{"compound": "LaAl7", "space_group": "Fm-3m, #225", "method": "r2SCAN", "n(La 5d) per atom summed over filled states": 3.2, "centroid of the occupied La 5d PDOS (EF = 0) [eV]": -2.65, "n(La 4f) per atom summed over filled states": 0.2, "centroid of the occupied La 4f PDOS (EF = 0) [eV]": -1.45, "n(Al 3p) per atom summed over filled states": 1.9, "centroid of the occupied Al 3p PDOS (EF = 0) [eV]": -3.75}
{"compound": "Rb3Ho3ThTe8", "space_group": "R-3m, #166", "method": "r2SCAN+rVV10 shifted to the HSE06 gap", "ordinary refractive index at 589 nm": 2.98, "nc(589 nm)": 2.57}